DFT results

compound & symmetry & method & theoretical band gap [eV] \\
\hline
Ge₂C₃ & Imma & HSE06+D3(BJ) & 0.00 \\